Simulation summary

When the (10-11) surface of Li2NbF6 [P-31m] (ending in F over F and Li) is calculated with r2SCAN, the surface energy is 0.36 J/m2.
We ran r2SCAN on Zr2Ni2Sn [P4_2/mnm] (remark: metallic, and in good metals electrons carry most of the heat) and found that its bulk over shear modulus is 2.10, its longitudinal sound speed is 5.38 km/s, its transverse sound speed is 2.90 km/s, its mean sound speed is 3.24 km/s, its Debye temperature is 375 K and its minimum lattice thermal conductivity is 0.94 W/(m K).
We ran r2SCAN on Hf2PdZn3 [Fmmm] and found that its states at Fermi level with spin-orbit coupling is 0.73 per eV per atom.
When MgFeAlO4 [Imma] is calculated with r²SCAN+U, the Neel temperature is 20 K, the mean field temperature is 37 K, the Curie Weiss temperature is -109 K, the magnon bandwidth is 7.3 meV, the fastest magnon speed is 3.0 km/s and the slowest magnon speed is 0.65 km/s.